Computed values

Formula & Space group & Functional & Remark & Result & measured \\
\hline
In12SnSi11Se36 & P3m1 & HSE06+D3 & - & formation energy -0.58 eV per atom & - \\
orthorhombic Ti$_2$WSi$_6$ & C222, #21 & TPSS & - & calculated band gap 0.00 eV & - \\
SnCSi3 & Cm & LAK & - & calculated band gap 0.00 eV & - \\
Fm-3m Cu(100) on R-3m KYS2(10-11) & - & r2SCAN+rVV10 & - & shortest distance across 2.30 Å; interface dipole 2.06 eV & - \\
orthorhombic LiAg$_2$F$_4$ & Fddd, #70 & r²SCAN & - & formation energy -1.77 eV per atom & - \\
tetragonal BeZn$_2$Si$_3$As$_6$ & I-42d, #122 & DD-RSH-CAM with spin-orbit coupling & - & calculated excess of the least direct gap over the band gap by DD-RSH-CAM 0.00 eV & - \\
tetragonal Pd$_{12}$Au$_3$Sb & P4/mmm, #123 & r²SCAN & - & hydrostatic bulk modulus 172 GPa & - \\
triclinic LiVO$_3$ & P-1, #2 & HSE06 & - & bulk modulus in HSE06 43 GPa; shear modulus in HSE06 20 GPa; Young's modulus in HSE06 52 GPa & - \\
CuSbS$_2$ (001) [Pnma] covered by NdTe (100) [Fm-3m] & - & r2SCAN+rVV10 & this method failed a lab check: work of separation & work of separation 1.50 J/m² & - \\
melt-quenched amorphous GaAlWSnO$_x$ (Ga:Al:W:Sn = 59:23:13:5) & - & r2SCAN+rVV10 & a learned potential made the glass & density 5.171 g/cm³; Young's modulus 103.218 GPa; mean coordination of the cations 4.718; mean bond length 1.874 Å; formation energy -2.272 eV/atom & - \\
orthorhombic V$_2$O$_5$ & Pnma, #62 & r2SCAN+rVV10 & - & formation energy -2.48 eV per atom & V2O5 (Pmmn): formation enthalpy = -370.6 kcal/mol (298.15 K) \\
tetragonal LaNi$_2$P$_2$ & P4/nmm, #129 & r²SCAN & - & permittivity at 633 nm (ε1) 1.6; permittivity at 633 nm (ε2) 16 & - \\